Simulation summary

Compound, Space group, Method, Result
cubic Laves phase Ni2La, -, PBEsol, cell volume V (Z = 8) 378.5 Å³
C30H18, "P21/c, no. 14", PET-OMAD-S+D3(BJ) (machine-learned potential), volume of the conventional unit cell (Z = 2) 841.3 Å³
gadolinium scandium tungsten oxide GdScWO6, "Pna21, no. 33", r2SCAN, volume of the conventional unit cell (36 atoms) 444.2 Å³
ordered W0.5Mo0.5, "C2/m, no. 12", EAM (force field), cell volume V (16 atoms) 253.0 Å³
RhBa6N2Cl3, "C2/m, no. 12", r2SCAN+rVV10, volume of the unit cell 691.9 Å³; number of atoms in the cell 24
rubidium strontium osmium oxide Rb2SrOsO6, "Fm-3m, no. 225", vdW-DF3-opt2, conventional cell volume 639.9 Å³; number of atoms in the cell 40; volume per atom 16.00 Å³
Ag2SiS3, "Cmc21, no. 36", r2SCANh, volume of the unit cell 512.4 Å³; number of formula units Z 4
CuLiKPO4, "P21212, no. 18", HSE06, unit cell volume (16 atoms) 201.1 Å³